- Ba$_{3}$Nb$_{2}$MoO$_{9}$ in P$\bar{3}$m1, #164: r2SCAN+U plasma frequency ω$_{p}$ 2.33 eV, rms electron group velocity at E$_{F}$ 4.34 ×10⁵ m/s, bulk resistivity × electron mean free path 41.6 ×10⁻¹⁶ Ω m², smallest intraband plasma frequency 2.02 eV, maximum plasma frequency 2.47 eV, product of resistivity and electron mean free path along the most favourable axis 38.2 ×10⁻¹⁶ Ω m²
- Pd$_{4}$Sn$_{3}$ in I4/mmm, #139: DFT-r2SCAN plasma frequency ω$_{p}$ 5.65 eV, rms electron group velocity at E$_{F}$ 8.04 ×10⁵ m/s, bulk resistivity × electron mean free path 13.7 ×10⁻¹⁶ Ω m², smallest intraband plasma frequency 3.45 eV, maximum plasma frequency 6.48 eV, product of resistivity and electron mean free path along the most favourable axis 10.8 ×10⁻¹⁶ Ω m²
- Ti$_{2}$Ni$_{2}$Sn in P4/mbm, #127: DFT-r2SCAN plasma frequency ω$_{p}$ 3.34 eV, rms electron group velocity at E$_{F}$ 3.34 ×10⁵ m/s, bulk resistivity × electron mean free path 15.9 ×10⁻¹⁶ Ω m², smallest intraband plasma frequency 2.17 eV, maximum plasma frequency 4.91 eV, product of resistivity and electron mean free path along the most favourable axis 8.15 ×10⁻¹⁶ Ω m²
- Ta6Fe7 in R-3m: DFT-r2SCAN plasma frequency ω$_{p}$ 2.18 eV, rms electron group velocity at E$_{F}$ 1.82 ×10⁵ m/s, bulk resistivity × electron mean free path 21.3 ×10⁻¹⁶ Ω m², smallest intraband plasma frequency 1.27 eV, maximum plasma frequency 2.51 eV, product of resistivity and electron mean free path along the most favourable axis 16.2 ×10⁻¹⁶ Ω m²